First-principles data

At the r²SCAN+rVV10 with HSE06 band edges level, a cubic Mg2Ge(110)/cubic antiperovskite Sr3BiN(110) heterostructure shows a conduction band lineup (Mg2Ge measured from Sr3BiN) of -0.42 eV.